First-principles data

When PuI$_2$F (space group #160) is calculated with r²SCAN+rVV10, the F 2p orbital occupancy per atom is 5.5 and the VBM-referenced center of mass of the occupied F 2p partial DOS is -6.37 eV.
When Sr$_2$Ag$_4$AlSn$_3$ (space group #115) is calculated with r²SCAN, the plasma frequency is 5.08 eV, the root-mean-square Fermi velocity is 7.66 ×10⁵ m/s, the ρ$_{0λ}$ product is 14.9 ×10⁻¹⁶ Ω m², the minimum plasma frequency is 4.41 eV, the maximum plasma energy ħω_p is 5.39 eV and the ρ × λ (best axis) is 13.1 ×10⁻¹⁶ Ω m².
When a (110)-oriented surface of Ti$_3$Mo (space group #74) (9.0 Å film) is calculated with optB88-vdW, the work function is 4.00 eV.
When SrInAs (space group #62) is calculated with r²SCAN+rVV10, with independent particles, the thin-film extinction coefficient (k) at λ = 193 nm is 1.77 and the n (film, λ = 193 nm) is 1.07.
When non-crystalline arsenic-selenium (27 at.% As and 73 at.% Se) is calculated with r²SCAN+rVV10 (remark: a learned potential made the glass), the mass per unit volume is 4.37 g/cc.
When SrGa$_2$Sn (space group #62) is calculated with r²SCAN, the colour parameter L* is 82, the CIELAB a* (+ red, − green) is 2, the CIELAB b* (+ yellow, − blue) is 3 and the chroma (C*$_{ab}$) is 3.
We ran r²SCAN on Sr$_2$RhIr$_3$ (space group #166) and found that its bulk elastic modulus is 149 GPa.
We ran r²SCAN on UMoB$_4$ (space group #65) (remark: doubtful) and found that its spin polarization around the Fermi energy is 24.69 % and its maximum local spin moment is 1.709 μ_B.
We ran r²SCAN on Cu2Al2TeSe3 (space group C2) (at 600 K) and found that its frequency ω at which the normalized cumulative κ$_L$ of 100 nm grains reaches 50% is 40 1/cm and its frequency ω at which the normalized cumulative κ$_L$ of 100 nm grains reaches 90% is 94 1/cm.
We ran BEEF-vdW on InGeTe$_2$ (space group #166) (-1.5% biaxial strain in the (0001) plane) (remark: without LO-TO splitting) and found that its top zone-centre optical mode is 136 1/cm.
When TiCoPtGa (space group #216) is calculated with r²SCAN, the real part of the dielectric constant at a wavelength of 633 nm is 23 and the optical dielectric constant (imaginary part, 633 nm) is 19.
We ran r²SCAN + SOC on NiCoTe2 (space group P-4m2) and found that its local orbital moment on Co for spin quantisation along the c axis is 0.115 μ_B and its local orbital moment on Co for spin quantisation along the a axis is 0.112 μ_B.